BiCuVO6 (#11); r²SCAN+rVV10; conventional cell volume 265.5 Å³; number of atoms in the cell 18; volume per atom 14.75 Å³
CoPd3 (#166); PET-OMat-S (machine-learned potential); conventional cell volume (hexagonal axes, 12 atoms) 172.3 Å³
Ba2YGaTe5 (#36); PBE0; conventional cell volume (36 atoms) 1299 Å³
Ta4Nb2C3 (#156); LDA; conventional cell volume (Z = 1) 120.6 Å³
baddeleyite titanium(IV) oxide; MACE-MPA-0+D3(BJ) (machine-learned potential); conventional cell volume 116.1 Å³; number of formula units Z 4
1T-ZrSe2 (P-3m1); rev-vdW-DF2; conventional cell volume 75.45 Å³; number of formula units Z 1
CaMgAg2Zn (#22); MACE-MPA-0 (machine-learned potential); conventional cell volume 442.9 Å³; number of formula units Z 4
Ga2O6BrCl (#160); PBEsol; conventional cell volume (hexagonal axes) 494.5 Å³; number of formula units Z 3
BiV3O9 (#20); r2SCAN; conventional cell volume 797.2 Å³; number of atoms in the cell 52
Cu5Si (pentacopper silicide) (#155); r²SCAN+SOC; conventional cell volume (hexagonal axes, Z = 3) 207.2 Å³
Cu2GeSn3O6 (#8); HSE06; conventional cell volume 383.2 Å³; number of formula units Z 2; volume per atom 15.97 Å³
YNiCoO4 (#11); r²SCAN+U; conventional cell volume 612.1 Å³; number of atoms in the cell 56
Sm (R-3m); PBE; conventional cell volume (hexagonal axes) 345.9 Å³; number of atoms in the cell 9
stishovite (SiO2) (P42/mnm); PET-OMAD-S (machine-learned potential); conventional cell volume 47.18 Å³; number of atoms in the cell 6; volume per atom 7.864 Å³
LaGa2Ge2 (P-3m1); r2SCAN; conventional cell volume 114.0 Å³; number of formula units Z 1
LaThPt4Si4 (#65); PBEsol; conventional cell volume 354.5 Å³; number of atoms in the cell 20
V4Zr (#87); SG4; conventional cell volume (10 atoms) 148.7 Å³
SrLaAgTe3 (#11); r²SCAN+rVV10; conventional cell volume 404.5 Å³; number of formula units Z 2
YAuSb (#216); r2SCAN; conventional cell volume (Z = 4) 310.7 Å³; volume per atom 25.89 Å³
InB6As7 (#146); PET-OMat-S (machine-learned potential); conventional cell volume (hexagonal axes, 42 atoms) 659.8 Å³
BaAgBr6 (#166); HSE06; conventional cell volume (hexagonal axes, 24 atoms) 780.5 Å³
Cu3Au-type Pt3Sn; r2SCAN; conventional cell volume 65.22 Å³; number of atoms in the cell 4; volume per atom 16.30 Å³
WOs (#51); r2SCAN; conventional cell volume (Z = 2) 59.92 Å³
wurtzite AlP (P63mc); r²SCAN+rVV10; conventional cell volume 81.84 Å³; number of atoms in the cell 4; volume per atom 20.46 Å³